First-principles data

formula, symmetry, case, functional, remark, workfunction [eV]
titanium phosphide Ti3P, "P42/n, tetragonal", "(001) face, terminated by Ti over Ti and TiP", DFT (r2SCAN), -, 3.17
CoPt4 intermetallic, "I4/m, tetragonal", "(110) face, 4.3 Å thick", PBEsol+SOC, -, 5.53
Re2Be intermetallic, "I4/mcm, tetragonal", (211) face, DFT (r2SCAN), -, 4.94
zirconium nickel antimonide Zr5NiSb3, "P63/mcm, hexagonal", "(0001) face, spin-restricted", DFT (r2SCAN), -, 3.31
Fe2Ir3, I4/mmm, (001) surface, DFT (r2SCAN), -, 5.20
Sc4Se3S2, C2/m, "(31-2) surface, ending in Sc4Se3S2 over Sc4Se3S2", DFT (r2SCAN), -, 3.42
Ti4NbCo5, P4/mmm, (110) surface, DFT (r2SCAN), -, 4.19
ThPS(001) surface, "P4/nmm, tetragonal", terminated by S over Th, DFT (r2SCAN), -, 3.78
Zr6NiGa2 intermetallic, "P-62m, hexagonal", "(10-10) face, terminated by Zr over Ga", DFT (r2SCAN), -, 3.74
ordered CaIn4.5Ga0.5(101) surface, "P4/mmm, tetragonal", terminated by Ga (out of InGa) over half a layer of In and CaIn, DFT (r2SCAN), -, 3.74
In5Ge, Cmmm, "(100) surface, 10.6 Å film", HSE03, -, 3.85
MnFe3Co intermetallic, "Imm2, orthorhombic", "(100) face, 3.6 Å thick", DFT (r2SCAN), doubtful, 3.86
Sr4V3O10, I4/mmm, "(103) surface, ending in O over SrO", DFT (r2SCAN), -, 3.45
Ti2Be2C3, R-3m, (0001) surface, DFT (r2SCAN), -, 3.88
Mo3IrPt2, P2/m, "(100) surface, 9.7 Å film", hybrid DFT (HSE06), -, 5.11
Sc2AgGa intermetallic, "P4/mmm, tetragonal", "(110) face, 4.7 Å thick", DFT-LDA, -, 4.03